First-principles data

TaCaO$_3$ (R3c, No. 161)
functional: PBEsol
unit-cell volume (hexagonal axes): 368.6 Å³
number of formula units Z: 6

Ag$_2$Ca$_4$Sr (P2$_1$/m, No. 11)
functional: r2SCAN+SOC
unit-cell volume (Z = 2): 482.3 Å³

Cs3Sn2HO3 (P-3m1)
functional: vdW-DF3-opt2
unit-cell volume: 255.0 Å³
number of atoms in the cell: 9

VZrHf$_2$Se$_8$ (C2/m, No. 12)
functional: r2SCAN+rVV10
unit-cell volume (Z = 2): 597.8 Å³

C$_{18}$H$_{18}$N$_4$O$_{10}$S$_2$ (P$\bar{1}$, No. 2)
functional: r2SCAN+rVV10
unit-cell volume (Z = 1): 495.0 Å³

Al$_2$Mg$_6$Sr (P4/mmm, No. 123)
functional: PBEsol
unit-cell volume: 216.0 Å³
number of formula units Z: 1

antiperovskite Sc$_3$BPb
functional: PBE
unit-cell volume (5 atoms): 102.7 Å³
volume per atom: 20.55 Å³

InAgTeS (I2$_1$2$_1$2$_1$, No. 24)
functional: PBEsol+D3(BJ)
unit-cell volume (Z = 4): 431.3 Å³

CoIrSc$_4$ (P4/mmm, No. 123)
functional: TPSS
unit-cell volume: 115.9 Å³
number of atoms in the cell: 6

ZrHfN$_2$ (Fdd2, No. 43)
functional: PBEsol
unit-cell volume (64 atoms): 741.7 Å³
volume per atom: 11.59 Å³

AsSb3Se2Te4 (Pm)
functional: PET-OMat-S+D3(BJ) (machine-learned potential)
unit-cell volume: 287.9 Å³
number of formula units Z: 1

InAuRb$_2$Br$_6$ (Fm$\bar{3}$m, No. 225)
functional: PET-OMat-S (machine-learned potential)
unit-cell volume (40 atoms): 1372 Å³

Ag2Au3Sn (Cmmm)
functional: r²SCAN
unit-cell volume: 220.8 Å³
number of atoms in the cell: 12
volume per atom: 18.40 Å³

Fe2Co2In (R-3m)
functional: r²SCAN
unit-cell volume (hexagonal axes): 196.5 Å³
number of atoms in the cell: 15

Co$_3$Ge$_2$O$_5$Cl$_4$ (Cm, No. 8)
functional: r2SCAN+U+rVV10
unit-cell volume (28 atoms): 434.0 Å³

Pb2ZrTiO6 (P4mm)
functional: SevenNet-0 (machine-learned potential)
unit-cell volume (10 atoms): 143.7 Å³

rutile-type SiO$_2$
functional: PBEsol
unit-cell volume (Z = 2): 47.73 Å³

Al$_2$Cu$_2$SeS$_3$ (C2, No. 5)
functional: r2SCAN+D3(BJ)-ATM
unit-cell volume: 302.4 Å³
number of formula units Z: 2
volume per atom: 18.90 Å³

ferroelectric orthorhombic HfO$_2$
functional: PBEsol
unit-cell volume: 132.2 Å³
number of atoms in the cell: 12
volume per atom: 11.02 Å³

Li$_2$ClI (I$\bar{4}$2d, No. 122)
functional: PET-OMat-S+D3(BJ) (machine-learned potential)
unit-cell volume: 395.6 Å³
number of atoms in the cell: 16

MgScGe (P6$_3$/mmc, No. 194)
functional: r²SCAN
unit-cell volume (6 atoms): 113.6 Å³

B1 NpSe
functional: r²SCAN
unit-cell volume: 202.5 Å³
number of formula units Z: 4

Na2Cd4S5 (R3m)
functional: r2SCANh
unit-cell volume (hexagonal axes, Z = 3): 788.0 Å³

PtRu$_2$ (P$\bar{3}$m1, No. 164)
functional: PBE
unit-cell volume: 43.29 Å³
number of formula units Z: 1
volume per atom: 14.43 Å³

Mg5Ga3 (Cmmm)
functional: r²SCAN
unit-cell volume (16 atoms): 310.1 Å³

SnAu (P4/mmm, No. 123)
functional: rSCAN
unit-cell volume: 43.43 Å³
number of formula units Z: 1
volume per atom: 21.72 Å³

Sr$_2$TeCl$_2$ (P$\bar{3}$m1, No. 164)
functional: LDA
unit-cell volume: 147.1 Å³
number of formula units Z: 1

ZrSn2S6 (P-31m)
functional: rVV10
unit-cell volume (9 atoms): 214.5 Å³

PtFeV$_2$N (P4/mmm, No. 123)
functional: r²SCAN
unit-cell volume (Z = 1): 59.70 Å³

C$_{12}$H$_7$O$_3$F (P$\bar{1}$, No. 2)
functional: HSE06+D3
unit-cell volume: 459.5 Å³
number of formula units Z: 2

La2Ni12Si7 (P-6)
functional: r²SCAN
unit-cell volume: 276.6 Å³
number of atoms in the cell: 21

Bi$_3$Pu$_4$Sb (Pm$\bar{3}$m, No. 221)
functional: LDA
unit-cell volume: 238.2 Å³
number of formula units Z: 1
volume per atom: 29.77 Å³